Simulation summary

amorphous Zr0.75Al0.13Si0.12O1.94 was studied in r²SCAN+rVV10 (remark: a learned potential made the glass), where its ρ equals 4.93 g/cm^3.